tetragonal Hf2NbRu3 (P4/mmm, #123) | DFT-r2SCAN | bare intraband plasma frequency ħω_p: 3.82 eV | lowest of the three principal unscreened plasma energies: 2.70 eV | first (lowest) plasmon energy: 15.36 eV | solar absorptance of an opaque sample: 44 % | luminous transmittance of a 10 nm thick film: 18 % | width of the hyperbolic region: 0.00 eV
orthorhombic SrPdZn2In (Imm2, #44) | DFT-r2SCAN | bare intraband plasma frequency ħω_p: 5.52 eV | lowest of the three principal unscreened plasma energies: 4.38 eV | first (lowest) plasmon energy: 10.39 eV | negative of the ratio of the real to the imaginary part of the permittivity at 633 nm: 1.6 | solar absorptance of an opaque sample: 25 % | luminous transmittance of a 10 nm thick film: 37 %
tetragonal La3Ta2N6 (I4/mmm, #139) | DFT-r2SCAN | bare intraband plasma frequency ħω_p: 2.81 eV | lowest of the three principal unscreened plasma energies: 0.36 eV | first (lowest) plasmon energy: 1.19 eV | energy width of the transparent range above the plasmon: 0.99 eV | solar absorptance of an opaque sample: 69 % | luminous transmittance of a 10 nm thick film: 66 %
ScHf2Rh4Zn (R-3m) | DFT-r2SCAN | bare intraband plasma frequency ħω_p: 4.26 eV | first (lowest) plasmon energy: 12.52 eV | solar absorptance of an opaque sample: 48 % | luminous transmittance of a 10 nm thick film: 37 % | width of the hyperbolic region: 0.00 eV | ⟨ε_2^inter⟩ (800–2500 nm): 29